Calculated properties

TiFe₂Ni₄Zn₂Al₃ [P-3m1, No. 164]; DFT-r2SCAN; shear modulus 66 GPa; modulus of elasticity 172 GPa
Sr₄SiSe₂ [I-42d, No. 122], neutral point defect V_Se, Se-rich conditions; DFT-r2SCAN; E_f 4.90 eV
β-silicon nitride, (C_Si–B_Si) defect complex; PBE0 (remark: some electrons of B_Si–C_Si(-4) may be the host's own; B_Si–C_Si(-4) may not be converged); E(4−/3−) - E_VBM 5.72 eV
CaAl₂SiO₆ [Cc, No. 9], point defect N_O, 4a (0.4, 0.09, 0.63), allowed μi giving the lowest defect ΔHf; r²SCAN with HSE06 band edges (remark: further charges may be stable); E_form at the VBM (q = 0) 2.35 eV; E_form at the VBM (q = -1) 4.56 eV
Hf₃Al [Pm-3m, No. 221]; DFT-r2SCAN; bulk modulus K 113 GPa
InGaN₂ [Pmc2₁, No. 26], at T = 600 K; DFT-r2SCAN; ω at 50% κph accumulation 83 cm^-1; ω at 90% κph accumulation 194 cm^-1
La₂Pt₃AgZn₄ [P-4m2, No. 115]; DFT-r2SCAN; bare conduction-electron plasma energy Ep 4.26 eV; minimum Drude plasma frequency over polarization directions 3.38 eV; lowest plasmon excitation energy 11.48 eV; plasmonic quality factor −ε1/ε2 at 633 nm 0.60; percentage of solar radiation absorbed by an opaque slab 36 %; VLT (10 nm film) 36 %
Cd₆STe₅ [P-3m1, No. 164]; MACE-MPA-0 (machine-learned potential); frequency of the lowest Γ-point optical mode (negative values denote imaginary frequencies) -79.73 cm^-1
Sc4Ti3O12 [P1], electrons; HSE06 + spin-orbit coupling; maximum PF/τ at room temperature 6.7 ×10¹⁰ W/(m K² s); maximum PF/τ at 600 K 9.9 ×10¹⁰ W/(m K² s); maximum PF/τ at 900 K 11 ×10¹⁰ W/(m K² s)
Ni6PtCu5 [Immm]; DFT-r2SCAN; net magnetization 0.27 Bohr magnetons per atom
Na₃P₁₁ [Pbcn, No. 60]; DFT-r2SCAN; electron effective mass me* along the c direction 1.8 m_e; electron effective mass along b 1.9 m_e; effective electron mass in the a direction 2.5 m_e
Cs₁₆PbTh₇Se₂₄ [Cm, No. 8]; DFT-HSE06; theoretical Eg (with SOC) 1.27 eV; calculated density 5.25 g/cm³; energy relative to competing phases 30 meV atom⁻¹
K₆PaO₆ [R-3, No. 148]; r²SCAN shifted to the HSE06 gap; theoretical blueshift of the absorption onset from the bandgap 0.04 eV; optical absorption edge at 10 μm⁻¹ (direct transitions only) 1.08 eV; photovoltaic efficiency limit of a 0.5 μm film from direct optical transitions 14.3 %
BaRhSbO₆ [P312, No. 149]; r²SCAN + spin-orbit coupling; orbital magnetic moment of rhodium with spins along [1 −1 0] 0.061 μB; orbital magnetic moment of oxygen with spins along [1 −1 0] 0.005 μB
wurtzite gallium nitride, (Cd_Ga–C_Ga) defect complex; DFT-HSE06 (remark: shallow levels aren't counted); maximum stable defect charge q 1 e; lowest charge at which the defect is stable 0 e
InBi [P4/nmm]; DFT-r2SCAN; critical temperature for superconductivity with Coulomb parameter μ* = 0.10 0.70 K; critical temperature for superconductivity with Coulomb parameter μ* = 0.16 0.22 K
junction between In₀.₅Al₀.₃₁₂₅Ga₀.₁₈₇₅P and GaAs grown on GaAs(110); HSE06 + spin-orbit coupling; valence band offset of In₀.₅Al₀.₃₁₂₅Ga₀.₁₈₇₅P with respect to GaAs -0.638 eV; theoretical Eg(In₀.₅Al₀.₃₁₂₅Ga₀.₁₈₇₅P) 2.174 eV; theoretical Eg(GaAs) 1.304 eV
Am4OBr6 [P63mc]; DFT-HSE06; theoretical energy band gap 1.77 eV
C₁₆H₂₄N₂NiO₁₄S₂ [P-1, No. 2]; DFT-HSE06; theoretical direct band gap 2.17 eV
TaMnPt₂ [Pmmm, No. 47]; DFT-r2SCAN; total DOS at the Fermi energy calculated with SOC 0.41 per eV per atom; cohesive energy per atom with spin-orbit coupling (SOC) 5.92 eV atom⁻¹
orthorhombic yttrium indium oxide, hole carriers; r²SCAN + spin-orbit coupling; peak relaxation-time-normalized power factor at room temperature with S at least 100 μV K⁻¹ in absolute value 6.3 ×10¹⁰ W/(m K² s)
Cr₂Ti₂O₇ [P-1, No. 2]; r²SCAN+U; net magnetization 0.00 Bohr magnetons per atom
ScInS₃ [Cmc2₁, No. 36], electron carriers; HSE06 + spin-orbit coupling; thermopower at room temperature for a doping level of 1e+18 cm⁻³ -592 μV/K; thermopower at room temperature for a doping level of 1e+19 cm⁻³ -396 μV/K; thermopower at room temperature for a doping level of 1e+20 cm⁻³ -220 μV/K; thermopower at room temperature for a doping level of 1e+21 cm⁻³ -78 μV/K
Y2Zr3Rh2 [C2/m]; DFT-r2SCAN; lightness (L*) 79; a* 1; b* value 6; CIELAB chroma C* 6